First-principles data

formula, symmetry, method, remark, magnetic moment [μB per formula unit]
ZnHfO3, "R-3, No. 148", PBE0, -, 0.00
TiB2, C2/m, r2SCAN, -, 0.00
LiMgAlH6, P321, r²SCAN+rVV10, -, 0.00
BaTa2O6, P-31m, r²SCANh, -, 0.00
Ba2FeGaF9, "P21, No. 4", PBE+U, another spin order may be lower, 4.00
antifluorite potassium hexachloropalladate(IV), -, r2SCAN, -, 0.00
ScVCo4Be2, R-3m, PBE, -, 0.00
PbTiO3, R-3, r2SCAN, -, 0.00